Computed values

[r²SCAN+rVV10] Tl2CeBr2Cl4 in C2/m: electric field gradient Vzz at Tl = -3.44 ×10²¹ V/m², asymmetry parameter of the electric field gradient at Tl = 0.88, electric field gradient Vzz at Ce = -5.62 ×10²¹ V/m², asymmetry parameter of the electric field gradient at Ce = 0.77, electric field gradient Vzz at Br = 3.84 ×10²¹ V/m², asymmetry parameter of the electric field gradient at Br = 0.11
[r²SCAN+rVV10] Rb(NH3)2I in C2/c: electric field gradient Vzz at Rb = -2.25 ×10²¹ V/m², asymmetry parameter of the electric field gradient at Rb = 0.58, absolute value of eQV_zz/h at the rubidium nucleus = 7.28 MHz, frequency of the uppermost Rb NQR line = 3.84 MHz, electric field gradient Vzz at N = -7.74 ×10²¹ V/m², asymmetry parameter of the electric field gradient at N = 0.03
[r²SCAN] Ca2Ni4SnSi in P-3m1: electric field gradient Vzz at Ca = -3.66 ×10²¹ V/m², asymmetry parameter of the electric field gradient at Ca = 0.00, absolute value of eQV_zz/h at the calcium nucleus = 3.61 MHz, frequency of the uppermost Ca NQR line = 0.773 MHz, electric field gradient Vzz at Sn = 24.3 ×10²¹ V/m², asymmetry parameter of the electric field gradient at Sn = 0.00
[r²SCAN] BaRhGa2 in Pmmn: electric field gradient Vzz at Ga = 8.55 ×10²¹ V/m², asymmetry parameter of the electric field gradient at Ga = 0.18, absolute value of eQV_zz/h at the gallium nucleus = 35.4 MHz, frequency of the uppermost Ga NQR line = 17.8 MHz
[r²SCAN] MgInRhO4 in P4122: electric field gradient Vzz at Mg = -0.50 ×10²¹ V/m², asymmetry parameter of the electric field gradient at Mg = 0.42, absolute value of eQV_zz/h at the magnesium nucleus = 2.40 MHz, frequency of the uppermost Mg NQR line = 0.697 MHz, electric field gradient Vzz at In = -3.67 ×10²¹ V/m², asymmetry parameter of the electric field gradient at In = 0.73
[r²SCAN] Ti4RhC2Se in P-6m2: electric field gradient Vzz at Rh = 15.5 ×10²¹ V/m², asymmetry parameter of the electric field gradient at Rh = 0.00, electric field gradient Vzz at C = 0.24 ×10²¹ V/m², asymmetry parameter of the electric field gradient at C = 0.00, electric field gradient Vzz at Se = 6.70 ×10²¹ V/m², asymmetry parameter of the electric field gradient at Se = 0.00
[r²SCAN] MgWFe4 in F-43m: electric field gradient Vzz at Mg = 0.00 ×10²¹ V/m², electric field gradient Vzz at W = 0.00 ×10²¹ V/m², electric field gradient Vzz at Fe = -8.25 ×10²¹ V/m², asymmetry parameter of the electric field gradient at Fe = 0.00
[r²SCAN+rVV10] K12O3SI4 in Im-3m: electric field gradient Vzz at O = -2.74 ×10²¹ V/m², asymmetry parameter of the electric field gradient at O = 0.00, absolute value of eQV_zz/h at the oxygen nucleus = 1.70 MHz, frequency of the uppermost O NQR line = 0.509 MHz, electric field gradient Vzz at S = 0.00 ×10²¹ V/m², electric field gradient Vzz at I = -5.40 ×10²¹ V/m²
[r²SCAN+rVV10] LiPtH2F8 in P-1: electric field gradient Vzz at Li = -0.092 ×10²¹ V/m², asymmetry parameter of the electric field gradient at Li = 0.63, absolute value of eQV_zz/h at the lithium nucleus = 0.089 MHz, frequency of the uppermost Li NQR line = 0.047 MHz, electric field gradient Vzz at H = 3.69 ×10²¹ V/m², asymmetry parameter of the electric field gradient at H = 0.01
[r²SCAN] YZn2Si2 in I4/mmm: electric field gradient Vzz at Si = 2.73 ×10²¹ V/m², asymmetry parameter of the electric field gradient at Si = 0.00
[r²SCAN+rVV10] LaScTe3 in Pnma: electric field gradient Vzz at La = -7.66 ×10²¹ V/m², asymmetry parameter of the electric field gradient at La = 0.10, absolute value of eQV_zz/h at the lanthanum nucleus = 38.2 MHz, frequency of the uppermost La NQR line = 8.17 MHz, electric field gradient Vzz at Sc = 1.41 ×10²¹ V/m², asymmetry parameter of the electric field gradient at Sc = 0.25
[r²SCAN] VAuGa in P21/m: electric field gradient Vzz at V = -0.29 ×10²¹ V/m², absolute value of eQV_zz/h at the vanadium nucleus = 0.360 MHz, frequency of the uppermost V NQR line = 0.076 MHz, electric field gradient Vzz at Ga = -5.82 ×10²¹ V/m², asymmetry parameter of the electric field gradient at Ga = 0.31
[r²SCAN] Ba2Ag4Zn3In in P-4m2: electric field gradient Vzz at Ba = -1.98 ×10²¹ V/m², asymmetry parameter of the electric field gradient at Ba = 0.46, absolute value of eQV_zz/h at the barium nucleus = 11.3 MHz, frequency of the uppermost Ba NQR line = 5.85 MHz, electric field gradient Vzz at In = -4.67 ×10²¹ V/m², asymmetry parameter of the electric field gradient at In = 0.00
[r²SCAN] NaCrPu2N4 in Cmcm: electric field gradient Vzz at Na = 0.47 ×10²¹ V/m², asymmetry parameter of the electric field gradient at Na = 0.07, absolute value of eQV_zz/h at the sodium nucleus = 1.19 MHz, frequency of the uppermost Na NQR line = 0.594 MHz, electric field gradient Vzz at Cr = -7.95 ×10²¹ V/m², asymmetry parameter of the electric field gradient at Cr = 0.46
[r²SCAN] Yb2(C2O4)(HPO3)2·4H2O in P-1: electric field gradient Vzz at C = 3.88 ×10²¹ V/m², asymmetry parameter of the electric field gradient at C = 0.33, electric field gradient Vzz at P = 2.49 ×10²¹ V/m², asymmetry parameter of the electric field gradient at P = 0.95
[r²SCAN] AgRhO3 in Pmma: electric field gradient Vzz at Ag = -3.29 ×10²¹ V/m², asymmetry parameter of the electric field gradient at Ag = 0.79, electric field gradient Vzz at Rh = -8.05 ×10²¹ V/m², asymmetry parameter of the electric field gradient at Rh = 0.57
[r²SCAN+rVV10] RbSnBr2F in P21/m: electric field gradient Vzz at Rb = -1.09 ×10²¹ V/m², asymmetry parameter of the electric field gradient at Rb = 0.62, absolute value of eQV_zz/h at the rubidium nucleus = 3.51 MHz, frequency of the uppermost Rb NQR line = 1.86 MHz, electric field gradient Vzz at Sn = -15.3 ×10²¹ V/m², asymmetry parameter of the electric field gradient at Sn = 0.18
[r²SCAN] Ti3Pt3Al2 in P63/mcm: electric field gradient Vzz at Ti = -1.57 ×10²¹ V/m², asymmetry parameter of the electric field gradient at Ti = 0.13, absolute value of eQV_zz/h at the titanium nucleus = 9.38 MHz, frequency of the uppermost Ti NQR line = 2.01 MHz, electric field gradient Vzz at Al = -0.36 ×10²¹ V/m², asymmetry parameter of the electric field gradient at Al = 0.00
[r²SCAN] Zr2FeIn in P4/mmm: electric field gradient Vzz at In = -5.27 ×10²¹ V/m², asymmetry parameter of the electric field gradient at In = 0.00, absolute value of eQV_zz/h at the indium nucleus = 98.3 MHz, frequency of the uppermost In NQR line = 16.4 MHz
[r²SCAN] Sr3ZrF10 in Cmcm: electric field gradient Vzz at Zr = -7.82 ×10²¹ V/m², asymmetry parameter of the electric field gradient at Zr = 0.94, absolute value of eQV_zz/h at the zirconium nucleus = 33.3 MHz, frequency of the uppermost Zr NQR line = 8.89 MHz
[r²SCAN+rVV10] C24H26Cd2N4O10 in P-1: electric field gradient Vzz at Cd = 4.49 ×10²¹ V/m², asymmetry parameter of the electric field gradient at Cd = 0.25
[r²SCAN] NiRh4Pt3 in I4/mmm: electric field gradient Vzz at Ni = -3.21 ×10²¹ V/m², asymmetry parameter of the electric field gradient at Ni = 0.00, absolute value of eQV_zz/h at the nickel nucleus = 12.6 MHz, frequency of the uppermost Ni NQR line = 6.28 MHz, electric field gradient Vzz at Rh = -0.43 ×10²¹ V/m²
[r²SCAN+rVV10] CAs2O5 in P1: electric field gradient Vzz at C = 2.42 ×10²¹ V/m², asymmetry parameter of the electric field gradient at C = 0.95
[r²SCAN] Mg7Zn2 in P-3m1: electric field gradient Vzz at Zn = 1.19 ×10²¹ V/m², asymmetry parameter of the electric field gradient at Zn = 0.00, absolute value of eQV_zz/h at the zinc nucleus = 3.50 MHz, frequency of the uppermost Zn NQR line = 1.05 MHz